| Formula | Symmetry | Theory | Remark | Result |
|---|---|---|---|---|
| Mg2Sc2Pt3 | R-3m | DFT-PBEsol | - | cell volume V (hexagonal axes, 21 atoms) 382.8 Å³; volume per atom 18.23 Å³ |
| zinc silicon nitride | R-3m, No. 166 | rMS-RPBEl | - | cell volume V (hexagonal axes) 104.7 Å³; number of formula units Z 3 |
| BaZnBO3 | R-3m | HSE06+D3 | - | cell volume V (hexagonal axes, 36 atoms) 562.0 Å³ |
| Cu3TaSe3Te | R3m, No. 160 | OFR2 | - | cell volume V (hexagonal axes) 549.9 Å³; number of atoms in the cell 24 |
| TiMoS4 | P-6m2, No. 187 | GFN1-xTB (tight binding) | doubtful: it relaxed to a cell whose proportions differ from the given one's by over 8% | cell volume V 105.6 Å³; number of atoms in the cell 6 |
| B1 cadmium oxide | - | DFT (LDA) | - | cell volume V 99.06 Å³; number of formula units Z 4 |
| Hf4WC5 | R-3m, No. 166 | DFT-PBEsol | - | cell volume V (hexagonal axes) 352.2 Å³; number of formula units Z 3 |
| MgZn5Se4Te2 | P3m1, No. 156 | PET-OMat-S (machine-learned potential) | - | cell volume V (Z = 1) 314.5 Å³; volume per atom 26.21 Å³ |
| marcasite-type iron diselenide | Pnnm, No. 58 | r2SCANh | - | cell volume V (6 atoms) 98.76 Å³ |
| TiZrTa2Ge2 | I4mm, No. 107 | DFT-PBEsol | - | cell volume V 210.2 Å³; number of formula units Z 2 |
| NaBaBO3 | C2/m, No. 12 | DFT-r2SCAN | - | cell volume V (24 atoms) 323.5 Å³ |
| YLuSi2 | Pm | PET-MAD-S 1.6 (machine-learned potential) | - | cell volume V 82.96 Å³; number of formula units Z 1 |
| VBO4 | I-4, No. 82 | DFT-HSE06 | - | cell volume V 175.1 Å³; number of formula units Z 2; volume per atom 14.59 Å³ |
| Sr2Fe2O5 | Fmmm, No. 69 | DFT-HSE06 | - | cell volume V 980.6 Å³; number of atoms in the cell 72 |
| Ca2AuGe2Si | Fmmm, No. 69 | DFT-r2SCAN | - | cell volume V (48 atoms) 1061 Å³ |
| PbZnTe2 | P-4m2 | PET-MAD-S 1.6+D3(BJ) (machine-learned potential) | - | cell volume V 146.1 Å³; number of formula units Z 1 |